DFT results

According to r2SCAN with HSE06 band edges, interstitial H in Ag2BeGeSe4 [I-4] has an E_ZPL (hole capture, initial charge -1) of 0.89 eV, a relaxation energy for hole capture in charge state -1 of 0.44 eV, an emission peak energy for radiative hole capture in charge state -1 of 0.46 eV and a luminescence band width at 300 K for capture of a hole by the defect with charge -1 of 0.36 eV.
At the r2SCAN with HSE06 band edges level, a Li-for-Zn substitution in melilite-type ZnBa₂Ge₂O₇ shows a zero-phonon line (ZPL) for electron capture at q = 0 of 3.89 eV, a Franck-Condon shift dFC for capture of an electron by a center of charge 0 of 1.41 eV, a mean phonon energy of the q → q − 1 electron-capture transition with q = 0 of 52 meV, a S (Huang–Rhys, lower bound) for e⁻ capture at q = 0 of 27.1, a classical ΔEb for nonradiative electron capture at charge 0 of 1.09 eV and a vertical emission energy for radiative electron capture by the 0 state of 2.48 eV.
At the r2SCAN with HSE06 band edges level, interstitial Zn in Ba2ZnO3 [C2/c] (remark: further charges may be stable) shows an E_ZPL (hole capture, initial charge 0) of 2.50 eV, a relaxation energy for hole capture in charge state 0 of 1.11 eV, an emission peak energy for radiative hole capture in charge state 0 of 1.39 eV and a luminescence band width at 300 K for capture of a hole by the defect with charge 0 of 0.60 eV.
According to r2SCAN with HSE06 band edges, a Mg-for-Er substitution in MoErO₄Cl [C2/m, No. 12] has a zero-phonon line (ZPL) for electron capture at q = 0 of 2.68 eV, a Franck-Condon shift dFC for capture of an electron by a center of charge 0 of 1.36 eV, a mean phonon energy of the q → q − 1 electron-capture transition with q = 0 of 36 meV, a S (Huang–Rhys, lower bound) for e⁻ capture at q = 0 of 38.2, a classical ΔEb for nonradiative electron capture at charge 0 of 0.32 eV and a vertical emission energy for radiative electron capture by the 0 state of 1.32 eV.